First-principles data

compound  space group  functional  result  experiment
Li5CuSe3  C2/c  r2SCAN shifted to the HSE06 gap  refractive index extrapolated to infinite wavelength 2.18; electronic dielectric constant 4.76; index of refraction at 589 nm 2.29; static electronic birefringence 0.045; birefringence at 589 nm 0.081; Abbe's number 13  -
LaAcInN3  P21/m  r2SCAN shifted to the HSE06 gap  refractive index extrapolated to infinite wavelength 2.75; electronic dielectric constant 7.58; index of refraction at 589 nm 3.05; static electronic birefringence 0.119; birefringence at 589 nm 0.172; direct optical absorption onset E_onset at 1 μm⁻¹ 1.95 eV  -
KHgRuBr6  P312  r2SCAN+rVV10 shifted to the HSE06 gap  refractive index extrapolated to infinite wavelength 2.09; electronic dielectric constant 4.37; index of refraction at 589 nm 2.21; static electronic birefringence 0.208; birefringence at 589 nm 0.350; direct optical absorption onset E_onset at 1 μm⁻¹ 1.80 eV  -
K3AsS3  P213  r2SCAN+rVV10 shifted to the HSE06 gap  refractive index extrapolated to infinite wavelength 1.98; electronic dielectric constant 3.90; index of refraction at 589 nm 2.06; Abbe's number 15; direct optical absorption onset E_onset at 1 μm⁻¹ 3.60 eV; theoretical E_onset − Eg 0.02 eV  -
RbCaIrH6  F-43m  r2SCAN shifted to the HSE06 gap+SOC  refractive index extrapolated to infinite wavelength 1.90; electronic dielectric constant 3.60; index of refraction at 589 nm 1.94; Abbe's number 29; direct optical absorption onset E_onset at 1 μm⁻¹ 4.60 eV; theoretical E_onset − Eg 0.49 eV  -
Ba4Lu6O13  Iba2  r2SCAN shifted to the HSE06 gap  refractive index extrapolated to infinite wavelength 1.93; electronic dielectric constant 3.71; index of refraction at 589 nm 1.96; static electronic birefringence 0.033; birefringence at 589 nm 0.035; Abbe's number 41  -
serpentine Ni3Ge2O5(OH)4  P31m  r2SCAN+U+rVV10 shifted to the HSE06 gap  refractive index extrapolated to infinite wavelength 1.74; electronic dielectric constant 3.02; index of refraction at 589 nm 1.76; static electronic birefringence 0.026; birefringence at 589 nm 0.024; Abbe's number 41  -
Sn3GeSe4  Pm  r2SCAN+rVV10 shifted to the HSE06 gap  refractive index extrapolated to infinite wavelength 3.77; electronic dielectric constant 14.2; index of refraction at 589 nm 5.19; static electronic birefringence 0.197; birefringence at 589 nm 0.814; direct optical absorption onset E_onset at 1 μm⁻¹ 1.46 eV  -
C26H16N8O2  P-1  r2SCAN+rVV10 shifted to the HSE06 gap  refractive index extrapolated to infinite wavelength 2.28; electronic dielectric constant 5.19; index of refraction at 589 nm 2.20; static electronic birefringence 1.178; birefringence at 589 nm 2.000; direct optical absorption onset E_onset at 1 μm⁻¹ 0.92 eV  -
TlAlW2O8  P-3m1  r2SCAN shifted to the HSE06 gap  refractive index extrapolated to infinite wavelength 1.87; electronic dielectric constant 3.48; index of refraction at 589 nm 1.90; static electronic birefringence 0.043; birefringence at 589 nm 0.044; Abbe's number 36  -
In2Se3  Cc  r2SCAN+rVV10 shifted to the HSE06 gap  refractive index extrapolated to infinite wavelength 2.64; electronic dielectric constant 6.98; index of refraction at 589 nm 2.95; static electronic birefringence 0.024; birefringence at 589 nm 0.148; direct optical absorption onset E_onset at 1 μm⁻¹ 1.64 eV  In2Se3 (phase not stated): electronic permittivity 9.53
Cs2ZnGeTe4  I-42m  r2SCAN+rVV10 shifted to the HSE06 gap  refractive index extrapolated to infinite wavelength 2.53; electronic dielectric constant 6.42; index of refraction at 589 nm 3.04; static electronic birefringence 0.275; birefringence at 589 nm 0.277; direct optical absorption onset E_onset at 1 μm⁻¹ 2.13 eV  -
Mn2SiO4  Pnma  r2SCAN+U shifted to the HSE06 gap  refractive index extrapolated to infinite wavelength 1.78; electronic dielectric constant 3.16; index of refraction at 589 nm 1.80; static electronic birefringence 0.025; birefringence at 589 nm 0.026; Abbe's number 46  refractive index 1.807 (tephroite, natural mineral), size of the birefringence 0.047 (tephroite, at 589 nm)
Pb3IrO7  Cmcm  r2SCAN shifted to the HSE06 gap  refractive index extrapolated to infinite wavelength 3.97; electronic dielectric constant 15.8; index of refraction at 589 nm 2.63; static electronic birefringence 0.792; birefringence at 589 nm 0.480; direct optical absorption onset E_onset at 1 μm⁻¹ 0.76 eV  -
In(SeH)Se  Pc  r2SCAN+rVV10 shifted to the HSE06 gap  refractive index extrapolated to infinite wavelength 2.38; electronic dielectric constant 5.67; index of refraction at 589 nm 2.57; static electronic birefringence 0.114; birefringence at 589 nm 0.160; direct optical absorption onset E_onset at 1 μm⁻¹ 2.36 eV  -
Ag2GeF6  P21/c  r2SCAN shifted to the HSE06 gap  refractive index extrapolated to infinite wavelength 1.58; electronic dielectric constant 2.49; index of refraction at 589 nm 1.59; static electronic birefringence 0.028; birefringence at 589 nm 0.030; Abbe's number 60  -
C9H20N2O4  Cmc21  r2SCAN+rVV10 shifted to the HSE06 gap  refractive index extrapolated to infinite wavelength 1.57; electronic dielectric constant 2.47; index of refraction at 589 nm 1.58; static electronic birefringence 0.075; birefringence at 589 nm 0.080; Abbe's number 65  -
C15H21NO3  P21  r2SCAN+rVV10 shifted to the HSE06 gap  refractive index extrapolated to infinite wavelength 1.69; electronic dielectric constant 2.87; index of refraction at 589 nm 1.72; static electronic birefringence 0.096; birefringence at 589 nm 0.105; Abbe's number 30  -
Mg2Se3O8  C2/c  r2SCAN shifted to the HSE06 gap  refractive index extrapolated to infinite wavelength 1.81; electronic dielectric constant 3.26; index of refraction at 589 nm 1.84; static electronic birefringence 0.180; birefringence at 589 nm 0.203; Abbe's number 34  -
Ag2CuPdCl6  P1  r2SCAN+rVV10 shifted to the HSE06 gap  refractive index extrapolated to infinite wavelength 2.29; electronic dielectric constant 5.24; index of refraction at 589 nm 2.63; static electronic birefringence 0.396; birefringence at 589 nm 0.675; direct optical absorption onset E_onset at 1 μm⁻¹ 1.83 eV  -
CuAl2Cr3S8  R3m  r2SCAN shifted to the HSE06 gap  refractive index extrapolated to infinite wavelength 2.77; electronic dielectric constant 7.70; index of refraction at 589 nm 3.13; static electronic birefringence 0.019; birefringence at 589 nm 0.077; direct optical absorption onset E_onset at 1 μm⁻¹ 2.39 eV  -
SrNdCuSe3  Cmcm  r2SCAN+rVV10 shifted to the HSE06 gap  refractive index extrapolated to infinite wavelength 2.60; electronic dielectric constant 6.76; index of refraction at 589 nm 2.85; static electronic birefringence 0.084; birefringence at 589 nm 0.093; direct optical absorption onset E_onset at 1 μm⁻¹ 2.36 eV  -
LiAc2IrO6  R-3  r2SCAN shifted to the HSE06 gap  refractive index extrapolated to infinite wavelength 3.18; electronic dielectric constant 10.1; index of refraction at 589 nm 0.11; static electronic birefringence 0.424; birefringence at 589 nm 0.106; direct optical absorption onset E_onset at 1 μm⁻¹ 1.35 eV  -
Ag4HgGe2S7  Cc  r2SCAN shifted to the HSE06 gap  refractive index extrapolated to infinite wavelength 2.59; electronic dielectric constant 6.70; index of refraction at 589 nm 2.88; static electronic birefringence 0.097; birefringence at 589 nm 0.140; direct optical absorption onset E_onset at 1 μm⁻¹ 1.72 eV  -